compound; space group; functional; undoped Seebeck coefficient α at 600 K (scattering rate ∝ DOS) [uV/K]; undoped Seebeck coefficient α at 900 K (scattering rate ∝ DOS) [uV/K]
Sr2ZnAsP; Cmc21; r²SCAN with spin–orbit coupling; -606; -389
BeCdGe2P4; I-4, no. 82; r²SCAN with spin–orbit coupling; -386; -189